Calculated properties

PBEsol run on tetragonal Au4Ga3 (I4/mmm) finished: volume of the conventional unit cell (Z = 2) = 236.3 Å³
PBEsol run on Mo4Al3Pt (Cmm2) finished: volume of the conventional unit cell (16 atoms) = 239.4 Å³, volume per atom = 14.96 Å³
r2SCAN run on Pb2HfZrO6 (R3) finished: volume of the conventional unit cell (hexagonal axes) = 432.3 Å³, number of formula units Z = 3
PBEsol run on cubic Sr2PbSnO6 (Fm-3m) finished: volume of the conventional unit cell = 568.2 Å³, number of atoms in the cell = 40
optB88-vdW run on trigonal Bi2STeCl2 (P3m1) finished: volume of the conventional unit cell (6 atoms) = 185.0 Å³
r²SCAN+U run on cubic Rb2LiFeF6 (Fm-3m) finished: volume of the conventional unit cell (Z = 4) = 551.6 Å³
r2SCAN run on tetragonal SrPtAuIn2 (P4/nmm) finished: volume of the conventional unit cell = 242.9 Å³, number of formula units Z = 2, volume per atom = 24.29 Å³
r²SCAN+rVV10 run on SrCa2Ga (P4/mmm) finished: volume of the conventional unit cell (Z = 1) = 141.8 Å³
r2SCAN run on hexagonal Mn4Bi3As (P-6m2) finished: volume of the conventional unit cell (Z = 1) = 181.4 Å³, volume per atom = 22.67 Å³
r2SCAN run on monoclinic La2ZrO5 (C2/c) finished: volume of the conventional unit cell (Z = 4) = 491.2 Å³
r2SCAN run on tetragonal Cd2SeTe (P-4m2) finished: volume of the conventional unit cell = 127.9 Å³, number of formula units Z = 1, volume per atom = 31.99 Å³
PET-MAD-S 1.6 (machine-learned potential) run on tetragonal Mo6SnPb (P4/mmm) finished: volume of the conventional unit cell = 135.5 Å³, number of formula units Z = 1
r²SCAN+rVV10 run on monoclinic Ga2AlPSe3 (Cm) finished: volume of the conventional unit cell (14 atoms) = 324.7 Å³
MACE-MPA-0 (machine-learned potential) run on trigonal TiSnSi2O8 (P3m1) finished: volume of the conventional unit cell (Z = 1) = 262.0 Å³
MS-B86bl run on tetragonal PdAuSb4 (P4/mmm) finished: volume of the conventional unit cell = 148.8 Å³, number of formula units Z = 1
vdW-DF2 run on K3Cu3Th2S7 (Cmcm) finished: volume of the conventional unit cell = 1526 Å³, number of atoms in the cell = 60
r²SCAN+U run on orthorhombic LaMnO3 (Pnma) finished: volume of the conventional unit cell = 242.6 Å³, number of atoms in the cell = 20
r²SCAN+rVV10 run on RbTaOI4 (C2) finished: volume of the conventional unit cell (14 atoms) = 468.2 Å³, volume per atom = 33.44 Å³
SevenNet-l3i5 (machine-learned potential) run on tetragonal HfZr2Ni3 (P4/mmm) finished: volume of the conventional unit cell (Z = 1) = 98.36 Å³
r²SCAN+U run on triclinic Sr2MnMoO6 (P1) finished: volume of the conventional unit cell (20 atoms) = 247.4 Å³
r2SCAN run on Sc4CS3 (P2/c) finished: volume of the conventional unit cell (16 atoms) = 266.1 Å³
PBEsol run on rhombohedral NaAuBr2 (R-3m) finished: volume of the conventional unit cell (hexagonal axes) = 401.8 Å³, number of formula units Z = 3
HSE06 run on monoclinic In2B5N4As3 (Cm) finished: volume of the conventional unit cell = 372.1 Å³, number of atoms in the cell = 28, volume per atom = 13.29 Å³
PBEsol run on orthorhombic GaAl5P3Sb3 (Pmm2) finished: volume of the conventional unit cell = 292.5 Å³, number of atoms in the cell = 12
LDA run on cubic TiIr5 (F-43m) finished: volume of the conventional unit cell = 358.7 Å³, number of formula units Z = 4
PBEsol run on orthorhombic La3Rh2InGa2 (Amm2) finished: volume of the conventional unit cell = 374.2 Å³, number of atoms in the cell = 16
PET-OMAD-S (machine-learned potential) run on tetragonal La2YGa (P4/mmm) finished: volume of the conventional unit cell (4 atoms) = 108.4 Å³
r2SCAN run on orthorhombic CuSnIrS4 (Imma) finished: volume of the conventional unit cell = 526.4 Å³, number of formula units Z = 4, volume per atom = 18.80 Å³
MACE-MPA-0 (machine-learned potential) run on hexagonal Mn3Co (P-6m2) finished: volume of the conventional unit cell = 42.98 Å³, number of formula units Z = 1, volume per atom = 10.74 Å³
HSE06 run on tetragonal CeAu6Si2 (P4/mmm) (remark: doubtful: the run may have ended in a false, metastable or unconverged electronic or spin state) finished: volume of the conventional unit cell (9 atoms) = 165.1 Å³
PBEsol run on wurtzite AlAs (P6_3mc) finished: volume of the conventional unit cell (4 atoms) = 91.65 Å³
PET-MAD-S 1.6 (machine-learned potential) run on Mg4AgAu3 (Im-3m) finished: volume of the conventional unit cell = 281.9 Å³, number of formula units Z = 2, volume per atom = 17.62 Å³